Simulation summary

hexagonal V₂AlC(0001) deposited on hexagonal Ti₅Si₃(0001) was studied in r2SCAN+rVV10, where its work of separation equals 5.04 J/m², its shortest distance across equals 2.48 Å and its contact potential equals 0.598 eV. Within HSE, the S_O defect (next to 1 Ca, 1 Te and 1 Zr) in CaZr₂TeO₈ in Cmmm, no. 65 (1/16 substitution) is found to have a calculated widest gap near the Fermi level of 3.281 eV and a calculated gap between filled and empty levels of 3.281 eV. Within a dielectric-dependent hybrid+SOC, SrZrO₃/AgNbO₃ on PrScO₃(001) (remark: this method failed a lab check: barrier for electrons) is found to have an electron barrier from the first layer into the second of -2.31 eV. Within r2SCAN+rVV10, Na₂LiTaSe₄ in P4̄2m, no. 111 is found to have an electrons per atom (filled shells, Ta 5d) of 3.7, an electrons per atom (filled shells, Se 4p) of 4.8 and a band centre from the valence band top (filled shells, Se 4p) of -1.27 eV.